Simulation summary

CaInBr3 [No. 63], hole carriers by r²SCAN + spin-orbit coupling => Seebeck coefficient S at T = 600 K and doping concentration 1e+18 cm⁻³ 651 μV K⁻¹, Seebeck coefficient S at T = 600 K and doping concentration 1e+19 cm⁻³ 454 μV K⁻¹, Seebeck coefficient S at T = 600 K and doping concentration 1e+20 cm⁻³ 261 μV K⁻¹, Seebeck coefficient S at T = 600 K and doping concentration 1e+21 cm⁻³ 102 μV K⁻¹